orthorhombic bismuth gallium sulfide (Bi3GaS6) (Cmc21), Pm_Bi center, 8b (0.19 0.4 0.07), allowed μi giving the lowest defect E_form / r2SCAN+rVV10 with HSE06 band edges (remark: further charges may be stable; Its formation energy is below zero at every Fermi level, so either the crystal takes up this defect in bulk, or a competing phase that would limit it isn't listed) / ΔHf (EF = E_VBM + Eg/2): -0.16 eV
monoclinic Hg2P2Se6 (C2/c), V_Se center, Wyckoff site 8f, x = 0.21, y = 0.11, z = 0.16, optimal growth conditions for forming this defect / r2SCAN+rVV10 with HSE06 band edges / ΔHf (EF = E_VBM + Eg/2): 0.36 eV
monoclinic Ag4CdSi2S7 (Cc), S_Cd center, defect formation energy minimized over growth conditions / r2SCAN with HSE06 band edges / ΔHf (EF = E_VBM + Eg/2): 0.93 eV
monoclinic YCuTeS (P21/c), V_Te center, defect formation energy minimized over growth conditions / r2SCAN with HSE06 band edges (remark: further charges may be stable) / ΔHf (EF = E_VBM + Eg/2): 2.02 eV
triclinic Ag10Si3S11 (P-1), Al_Si center, 2i site, fractional coordinates 0.19, 0.18, 0.06, growth regime where this defect forms most readily / r2SCAN with HSE06 band edges / ΔHf (EF = E_VBM + Eg/2): 0.16 eV
tetragonal cesium silver oxide (CsAgO) (I4/mmm), C_O center, defect formation energy minimized over growth conditions / r2SCAN+rVV10 with HSE06 band edges / ΔHf (EF = E_VBM + Eg/2): 8.41 eV
rhombohedral scandium gallium oxide (Sc3GaO6) (R-3), V_Sc center, defect formation energy minimized over growth conditions / r2SCAN with HSE06 band edges / ΔHf (EF = E_VBM + Eg/2): 1.77 eV
tetragonal barium tin oxide (Ba3Sn2O7) (I4/mmm), V_Sn center, defect formation energy minimized over growth conditions / r2SCAN with HSE06 band edges / ΔHf (EF = E_VBM + Eg/2): 5.40 eV
chalcopyrite-type ZnSnSb2, Sn_Zn center, defect formation energy minimized over growth conditions / r2SCAN+rVV10 with HSE06 band edges (remark: further charges may be stable) / ΔHf (EF = E_VBM + Eg/2): 0.97 eV
tetragonal BeZnGe2As4 (I-42m), V_As center, defect formation energy minimized over growth conditions / r2SCAN with HSE06 band edges (remark: further charges may be stable) / ΔHf (EF = E_VBM + Eg/2): 1.95 eV
changchengite (BiIrS), As_S center, defect formation energy minimized over growth conditions / r2SCAN with HSE06 band edges / ΔHf (EF = E_VBM + Eg/2): 0.79 eV
monoclinic ordered Ga0.75Al0.25N (Cm), V_Ga center, Wyckoff position 2a at (0.25, 0, 0.58), chemical potentials most favourable to the defect / r2SCAN with HSE06 band edges / ΔHf (EF = E_VBM + Eg/2): 6.84 eV
double perovskite Ba2YSbO6, V_Y center, defect formation energy minimized over growth conditions / r2SCAN with HSE06 band edges / ΔHf (EF = E_VBM + Eg/2): -0.50 eV
monoclinic strontium titanium nitride (Sr5Ti2N6) (C2/c), V_Ti center, defect formation energy minimized over growth conditions / r2SCAN with HSE06 band edges (remark: further charges may be stable) / ΔHf (EF = E_VBM + Eg/2): 2.80 eV
monoclinic Y2OS2 (P21/c), V_O center, defect formation energy minimized over growth conditions / r2SCAN with HSE06 band edges (remark: further charges may be stable) / ΔHf (EF = E_VBM + Eg/2): 0.61 eV
CuMgInTe3 (Cm), Mg vacancy, in the growth that favours it most / r2SCAN+rVV10 with HSE06 band edges (remark: further charges may be stable) / ΔHf (EF = E_VBM + Eg/2): 0.59 eV
orthorhombic magnesium zinc oxide (MgZn2O3) (Imm2), Ho_Zn center, defect formation energy minimized over growth conditions / r2SCAN with HSE06 band edges / ΔHf (EF = E_VBM + Eg/2): 0.25 eV
monoclinic CuAlTeS (Cc), F_Te center, defect formation energy minimized over growth conditions / r2SCAN with HSE06 band edges / ΔHf (EF = E_VBM + Eg/2): 2.32 eV
Bi4O7 (P-1), O vacancy, site 2i at 0.29 0.05 0.44, in equilibrium with the phases into which the crystal would decompose / r2SCAN with HSE06 band edges (remark: further charges may be stable; From another starting structure this defect rearranged the whole cell, so a lower form exists, its energies are upper limits, and its levels may be wrong) / ΔHf (EF = E_VBM + Eg/2): 0.60 eV
rhombohedral Ca3(PO4)2 (R-3m), O_i center, defect formation energy minimized over growth conditions / r2SCAN with HSE06 band edges (remark: further charges may be stable) / ΔHf (EF = E_VBM + Eg/2): 2.14 eV
BiO(IO3) (Pca21), interstitial H, in equilibrium with the phases into which the crystal would decompose / r2SCAN+rVV10 with HSE06 band edges / ΔHf (EF = E_VBM + Eg/2): 0.90 eV
LN-type ZnSnO3, Al_Sn center, defect formation energy minimized over growth conditions / r2SCAN with HSE06 band edges / ΔHf (EF = E_VBM + Eg/2): 1.75 eV
orthorhombic Cu2ZnGeSe2S2 (Pmn21), Li_Zn center, defect formation energy minimized over growth conditions / r2SCAN with HSE06 band edges / ΔHf (EF = E_VBM + Eg/2): 0.05 eV
monoclinic Cu2CdGeTeS3 (Cm), V_S center, Wyckoff position 2a at (0.88, 0, 0.73), chemical potentials most favourable to the defect / r2SCAN with HSE06 band edges (remark: further charges may be stable) / ΔHf (EF = E_VBM + Eg/2): 1.02 eV